DFT results

Sc₃MgIr₈ (P3m1) / DFT-r2SCAN / reflectance (450 nm): 61 % / reflectance (550 nm): 65 % / reflectance (633 nm): 63 % / reflectance (650 nm): 62 %
Pd8Ge2As (Immm) / DFT-r2SCAN / reflectance (450 nm): 53 % / reflectance (550 nm): 57 % / reflectance (633 nm): 62 % / reflectance (650 nm): 63 %